DFT results

According to HSE06 + spin-orbit coupling, Ge/GaP0.5Sb0.5 on GaAs(110) has a hole barrier from the first layer into the second of 0.195 eV, a calculated first layer's gap of 0.711 eV and a calculated second layer's gap of 1.06 eV.
According to r2SCAN, intermetallic TiNbGa6 (P4/mmm) (remark: metallic, and in good metals electrons carry most of the heat) has an electronic thermal conductivity by Wiedemann Franz at 300 K of 45 W/(m K), a bulk over shear modulus of 1.32, a longitudinal sound speed of 5.80 km/s, a transverse sound speed of 3.56 km/s, a mean sound speed of 3.93 km/s, a Debye temperature of 469 K and a minimum lattice thermal conductivity of 1.2 W/(m K).
According to r2SCAN, a (100)-oriented surface of rubidium germanide (Rb3Ge4) (P-4) has a surface energy of 0.1 J/m².
At the r2SCAN+rVV10 with HSE06 band edges level, a carbon dopant on a phosphorus site in potassium gold phosphide (K5AuP2) (P6_3/mmc) (at the defect's most favorable μ limit) shows a formation energy with Fermi level in mid gap of 3.39 eV.
At the PBEsol level, YTi2S4I (P4/mmm) (-3% biaxial strain in the (001) plane) shows a calculated band gap of 0.0 eV.
According to r2SCAN, intermetallic Sc6IrAu5 (Cmmm) has an interband ε2 (3 eV) of 7.4 and an interband ε2 (5 eV) of 8.5.
At the HSE06 level, intermetallic TiCu2Al (Fm-3m) ((001) plane strained biaxially by +1.6%, remaining dimensions unchanged) shows a lowest optical phonon at the zone centre (negative if imaginary) of 136.7 cm⁻¹.
At the HSE06 level, Hg3TeS2 (C2) (remark: without LO-TO splitting) shows a highest zone-center phonon frequency of 359 cm⁻¹.